r2SCAN+SOC gives p-type transport in stannite-type Cu2HgSnSe4 (remark: The undoped crystal's own electrons and holes change the coefficient by 10 μV/K or more up to 10¹⁹ per cm³ at 300 K, up to 10²⁰ at 600 K and up to 10²⁰ at 900 K, and the second set's often at heavier doping and lower temperature too. Those values, of which some even have their sign reversed, hang on the gap, and on giving electrons and holes the same relaxation time. r2SCAN can close a real gap) a peak relaxation-time-normalized power factor at room temperature with S at least 100 μV K⁻¹ in absolute value of 12 ×10¹⁰ W/(m K² s).

r2SCAN+SOC predicts that electrons in InBF4 [Pnma] has a largest ratio of power factor to scattering time at room temperature of 7.6 ×10¹⁰ W/(m K² s), a largest ratio of power factor to scattering time at 600 K of 23 ×10¹⁰ W/(m K² s) and a largest ratio of power factor to scattering time at 900 K of 38 ×10¹⁰ W/(m K² s).

HSE06+SOC gives p-type transport in Sr2AuSb [Fm-3m, No. 225] a peak relaxation-time-normalized power factor at room temperature with S at least 100 μV K⁻¹ in absolute value of 16 ×10¹⁰ W/(m K² s) and a peak relaxation-time-normalized power factor at 600 K with S at least 100 μV K⁻¹ in absolute value of 65 ×10¹⁰ W/(m K² s).

HSE06+SOC gives holes in Zn4O3S [I-42m] a largest ratio of power factor to scattering time at room temperature of 23 ×10¹⁰ W/(m K² s), a largest ratio of power factor to scattering time at 600 K of 60 ×10¹⁰ W/(m K² s) and a largest ratio of power factor to scattering time at 900 K of 84 ×10¹⁰ W/(m K² s).